DFT results

Ca2Se4Sn (space group Cmmm, no. 65) | SevenNet-l3i5 (machine-learned potential) | G_VRH 17.58 GPa | Young's modulus E in the Hill approximation 45.00 GPa | isotropic Poisson ratio (VRH) 0.280 | speed of sound (longitudinal, polycrystalline) 3.708 km s⁻¹ | polycrystalline transverse sound velocity 2.050 km s⁻¹ | Debye temperature from elastic wave velocities 220.8 K